## largely disordered AlZn/ZrO2 interface
r²SCAN results
remark: a learned potential made the glass; this method failed its lab check
effective work function: 3.623 eV

## Sb3Hf on amorphous ZrO2
r²SCAN results
remark: a learned potential made the glass; this method failed a lab check: effective work function on HfO₂
effective work function: 4.16 eV

## Ni3Co/SiO2 interface
r²SCAN results
remark: a learned potential made the glass
effective work function: 4.397 eV
work function of the parted electrode: 4.451 eV
unrelaxed work of separation: 0.901 J/m²

## Ru3W on amorphous SiO2
r²SCAN results
remark: a learned potential made the glass
effective work function: 4.216 eV
work function of the parted electrode: 4.357 eV
unrelaxed work of separation: 1.061 J/m²

## PtRu/HfO2 interface
r²SCAN results
remark: a learned potential made the glass; this method failed a lab check: effective work function on HfO₂
effective work function: 4.768 eV

## largely disordered NiZr on amorphous HfO2 with 7 O/nm² between them
r²SCAN results
remark: a learned potential made the glass; this method failed its lab check
effective work function: 3.724 eV

## Fe/HfO2 interface
r²SCAN results
remark: a learned potential made the glass; this method failed a lab check: effective work function on HfO₂
effective work function: 4.154 eV

## crystalline Nb3ZrC4/HfSiO4 interface, with 7 O/nm² at the interface
r²SCAN results
remark: a learned potential made the glass; this method failed its lab check
effective work function: 4.546 eV

## crystalline TiWN2/HfO2 interface
r²SCAN results
remark: a learned potential made the glass; this method failed its lab check
effective work function: 3.780 eV